Computed values

Compound; Symmetry; Functional; Result
Fe2Mn5; C2/c; PET-OMat-S (machine-learned potential); "VRH shear modulus G 106.9 GPa; Young's modulus (Voigt–Reuss–Hill average) 260.3 GPa; Poisson's ratio (Hill) 0.217; vL (polycrystal) 5.847 km/s; aggregate shear-wave velocity VS 3.514 km/s; θD from the mean sound velocity 527.0 K"
Al7N3Sb2As2; P1; SevenNet-l3i5 (machine-learned potential); "VRH shear modulus G 28.35 GPa; Young's modulus (Voigt–Reuss–Hill average) 76.65 GPa; Poisson's ratio (Hill) 0.352; vL (polycrystal) 5.440 km/s; aggregate shear-wave velocity VS 2.603 km/s; θD from the mean sound velocity 334.4 K"
Ir2PdSi2; C2/m; SevenNet-l3i5 (machine-learned potential); "VRH shear modulus G 30.98 GPa; Young's modulus (Voigt–Reuss–Hill average) 86.86 GPa; Poisson's ratio (Hill) 0.402; vL (polycrystal) 3.958 km/s; aggregate shear-wave velocity VS 1.605 km/s; θD from the mean sound velocity 218.9 K"
Cu4ZrMg2Ge; P4/mmm; SevenNet-0 (machine-learned potential); "VRH shear modulus G 24.88 GPa; Young's modulus (Voigt–Reuss–Hill average) 68.37 GPa; elastic stiffness coefficient c11 129.4 GPa; elastic stiffness coefficient c12 56.25 GPa; elastic stiffness coefficient c13 82.39 GPa; elastic stiffness coefficient c33 113.1 GPa"